Calculated properties

Task: estimate the r2SCAN result for LiCaPb in P-6m2, #187.
Answer: theoretical density 5.47 g/cc, E_hull (compound itself excluded from the hull) -23 meV atom⁻¹, E_coh per atom 2.76 eV per atom and DOS at the Fermi level 0.33 per eV per atom